r2SCAN meta-GGA gives A15 V3Pt an elastic constant (C11) of 411 GPa, an elastic constant (C12) of 113 GPa and an elastic constant (C44) of 93.5 GPa. r2SCAN meta-GGA gives TaWB (space group Cmcm) a volume of 13 Å³/atom. r2SCAN meta-GGA gives CoIr3 (space group P-6m2) an interband ε2 (0.5 eV) of 136, an interband ε2 (0.75 eV) of 90, an interband ε2 (1 eV) of 76, an interband ε2 (1.25 eV) of 58, an interband ε2 (1.5 eV) of 48 and an interband ε2 (2 eV) of 37. HSE06 hybrid DFT predicts that the HfZr3CN3(110) surface (space group P4mm) (4.6 Å film) has a density of states within about 0.2 eV of the Fermi level of 0.332 states/eV per atom. HSE06 with spin–orbit coupling predicts that BaZnAsF (space group P4/nmm) has a undoped Seebeck coefficient (a, 600 K) of -346 μV/K, a undoped Seebeck coefficient (a, 900 K) of -234 μV/K, a undoped Seebeck coefficient (c, 600 K) of -833 μV/K and a undoped Seebeck coefficient (c, 900 K) of -561 μV/K. r2SCAN meta-GGA predicts that Ti6CO2 (space group P-31m) has a calculated band gap of 0.0 eV. r2SCAN meta-GGA gives ScZrPTe (space group R3m) a reflectance (450 nm) of 37 %, a reflectance (550 nm) of 37 %, a reflectance (633 nm) of 39 % and a reflectance (650 nm) of 41 %. HSE06 hybrid DFT gives FeAlGe (space group P4/nmm) a formation energy of 0.1 eV/atom. r2SCAN+U predicts that AgCuPO4 (space group I-4) has a field gradient Vzz (Ag) of 13.0 ×10²¹ V/m², a field gradient's asymmetry (Ag) of 0.00, a field gradient Vzz (Cu) of -17.2 ×10²¹ V/m², a field gradient's asymmetry (Cu) of 0.00, a quadrupole coupling size (Cu) of 91.4 MHz and a highest NQR line (Cu) of 45.7 MHz. r2SCAN meta-GGA gives MgZn3S4 (space group I-42m) (at 600 K) a cubic forces at classical thermal displacements percent of harmonic of 30, a four phonon percent of heat carrying phonons scattering of 22 and a tunnelling percent of conductivity of 3. r2SCAN meta-GGA predicts that Sr2Pt3GaSn4 (space group P-4m2) has a field gradient Vzz (Sr) of 2.20 ×10²¹ V/m², a field gradient's asymmetry (Sr) of 0.96, a quadrupole coupling size (Sr) of 16.2 MHz, a highest NQR line (Sr) of 2.49 MHz, a field gradient Vzz (Ga) of -6.73 ×10²¹ V/m² and a field gradient's asymmetry (Ga) of 0.00. DFT-LDA predicts that carbon dioxide (space group P4_2/mnm) has a lowest optical phonon at the zone centre (negative if imaginary) of 121.1 cm⁻¹.